First-principles data

Task: estimate the r²SCAN result for orthorhombic lanthanum yttrium oxide (space group Pnma).
Answer: static dielectric constant κ 39.8
Measurements on LaYO3 (Pnma) find a static permittivity of 29 (film, La2O3 and Y2O3 combined 1:1).

Task: estimate the GGA-PBEsol result for Na2LaBiTe4 (space group P2/m).
Answer: static dielectric constant κ 27.0

Q: What does GGA-PBEsol give for VAu3S3Se (space group R3m) (remark: doubtful)?
A: The static dielectric constant κ is 10.2.

Q: What does r²SCAN give for α-quartz-type GaAsO4 (space group P3121)?
A: The static dielectric constant κ is 6.0.

Task: estimate the r²SCAN and r²SCAN+rVV10 result for Li2Sn(OH)6·2H2O (space group P21/c).
Answer: static dielectric constant κ 5.6

Q: What does r²SCAN give for Mg3CdSeTe3 (space group R3m) (at 2 GPa)?
A: The static dielectric constant κ is 7.7.

Q: What does GGA-PBEsol give for YInSc2N4 (space group Cmmm) (remark: doubtful)?
A: The static dielectric constant κ is 107.0.

Q: What does GGA-PBEsol give for TiLi3NaS4 (space group P-43m)?
A: The static dielectric constant κ is 6.2.

Task: estimate the r²SCAN result for hexagonal beryllium nitride.
Answer: static dielectric constant κ 17.7

Task: estimate the GAM result for Rb3HCl2 (space group P-3m1).
Answer: static dielectric constant κ 6.0

Q: What does GGA-PBEsol give for ZrBi2SrO6 (space group R3)?
A: The static dielectric constant κ is 37.6.

Task: estimate the SG4 result for BiSr3Br3 (space group Pm-3m).
Answer: static dielectric constant κ 12.3